Computed values

According to r2SCAN+rVV10, hexagonal WN(0001)/pyrochlore Gd2Sn2O7(110) (remark: this method failed a lab check: work of separation) has a work of separation of 1.99 J/m².
At the r2SCAN+rVV10 level, bilayer RhSe shows a normal stiffness of 75.2 GPa/nm, a shear stiffness of 40.5 GPa/nm and a gap between the layers' outermost nuclei of 2.15 Å.
According to DD-RSH-CAM, N vacancy in GaAl2N3 (Cc) (site 4a at 0.37 0.41 0.12) has a transition level above valence band (+3/+2) of 1.03 eV, a transition level below conduction band (+3/+2) of 4.32 eV, a transition level above valence band (+2/+1) of 1.26 eV, a transition level below conduction band (+2/+1) of 4.09 eV, a transition level above valence band (+1/0) of 4.24 eV and a transition level below conduction band (+1/0) of 1.10 eV.
According to DFT-r2SCAN, ordered CaNi2Sn0.5Si0.5 (P-3m1) has a bulk modulus of 76 GPa.
At the r2SCAN+U level, Ba2NiPtO6 (P-3) shows a magnetic moment of 0.00 μB/atom.
At the r2SCAN+D3 level, amorphous Te43As35Ge15Si7 (remark: a learned potential made the glass) shows a formation energy of 0.077 eV/atom.
According to DFT-r2SCAN, Pr3Mg4Tl4 (Immm) has a plasma energy in r2SCAN of 2.61 eV, a resistivity at 300 K of a square wire 8 nm wide in r2SCAN of 47.8 μΩ cm, a phonon-limited resistivity at 77 K by Ziman's formula in r2SCAN of 8.75 μΩ cm, a Drude lifetime of the electrons at 300 K in r2SCAN of 16.7 fs, a rise of the phonon-limited resistivity with temperature at 300 K in r2SCAN of 0.347 % per K and a ratio of the highest to the lowest resistivity by direction of 2.56.
At the DFT-r2SCAN level, La3Ag2Sn4 (C2/m) shows a mean interband ε2 from 800 to 2500 nm of 25.
At the DFT-r2SCAN level, Y4W2Zn3C3 (C2/c) shows a states at Fermi level with spin-orbit coupling of 0.44 per eV per atom and a cohesive energy with spin-orbit coupling of 5.27 eV/atom.
At the r2SCAN+U+rVV10 level, PbCu6O2(SeO3)2Cl5 (C2/m) shows a mean Bader basin volume (Pb) of 24.1 Å³, a mean Bader basin volume (Cu) of 11.9 Å³, a mean Bader basin volume (Se) of 15.6 Å³, a mean Bader basin volume (Cl) of 28.5 Å³ and a mean Bader basin volume (O) of 12.8 Å³.
According to DFT-r2SCAN, Sr2InGe (P21/m) has a volume of 32.6 Å³/atom.
According to DFT-r2SCAN, CaNi2B2 (C2/c) has a bulk modulus of 143 GPa.
According to DFT-r2SCAN, Ca4O3F2 (C2/m) has a field gradient Vzz (F) of 0.61 ×10²¹ V/m² and a field gradient's asymmetry (F) of 0.27.
According to DFT-r2SCAN, MnHfH6 (R-3m) has a density of states within about 0.2 eV of the Fermi level of 0.154 states/eV per atom, a spin polarisation near the Fermi level of -99.59 % and a largest spin moment on one atom of 1.048 μB.
According to DFT-r2SCAN, ScHfZr4Si4 (P4/m) has a quadrupole coupling size (Hf) of 395 MHz, a highest NQR line (Hf) of 84.6 MHz, a field gradient Vzz (Zr) of 2.77 ×10²¹ V/m², a field gradient's asymmetry (Zr) of 0.17, a quadrupole coupling size (Zr) of 11.8 MHz and a highest NQR line (Zr) of 3.52 MHz.
At the DFT-HSE06 level, Sr2FeScAsO3 (P4/nmm) shows a computed band gap of 1.32 eV.
According to r2SCAN+U, FrNiO2 (C2/m) has an energy above hull of 0.0 meV/atom, a density of 5.67 g/cm³ and a formation energy with spin-orbit coupling of -1.192 eV/atom.
At the PET-OMat-S (machine-learned potential) level, OsAlCl6 (R-3m) (remark: not the ground state) shows a formation energy of -1.07 eV/atom.
At the DFT-r2SCAN level, LaNiPtSn2 (P4/nmm) shows a volume of 21.3 Å³/atom.
According to DFT-r2SCAN, a neutral V vacancy in Ba3V2O8 (R-3m) (V-rich) has a unrelaxed formation energy of 17.21 eV and a change of net moment of 1 μB.
At the DFT-r2SCAN level, Ba5B4O10F2 (C2/c) shows a shear modulus of 25.9 GPa, a Young's modulus of 69.0 GPa, a Poisson ratio of 0.33, a density of 4.87 g/cm³, a hydrostatic bulk modulus of 67.3 GPa and a universal anisotropy index of 0.29.
According to DFT-r2SCAN, Zr2Ni3Al5 (Cmc21) has a bulk modulus of 137 GPa.
At the r2SCAN+rVV10 level, rhombohedral Sb2Te2Se(0001)/trigonal Tm2O2S(0001) shows a work of separation of 0.323 J/m², a shortest distance across of 3.29 Å and an interface dipole of -0.0675 eV.
At the DFT-r2SCAN level, Zr2IrAu (Amm2) shows a mean Bader charge (Zr) of 1.74 e, a mean Bader charge (Ir) of -1.84 e and a mean Bader charge (Au) of -1.64 e.